DFT results

According to TASK, InAlTe2 in R-3m, rhombohedral has a mean density of states in a window of roughly ±0.2 eV centred on EF of 0.142 states/eV per atom. At the r2SCAN+rVV10 level, La6Sn2AsSe3 in C2/m shows an average volume of lanthanum atoms by Bader partitioning of 24.2 Å³, an average volume of tin atoms by Bader partitioning of 42.4 Å³, an average volume of arsenic atoms by Bader partitioning of 36.5 Å³ and an average volume of selenium atoms by Bader partitioning of 35.2 Å³. At the r2SCAN+rVV10 level, BaPb2O2Te in P21/m, monoclinic shows an average QTAIM charge of Ba of 1.52 e, an average QTAIM charge of Pb of 1.02 e, an average QTAIM charge of O of -1.28 e and an average QTAIM charge of Te of -1.00 e. At the r²SCAN level, amorphous Si72B12Al9Y7 oxide (remark: a learned potential made the glass) shows an εs of 4.733.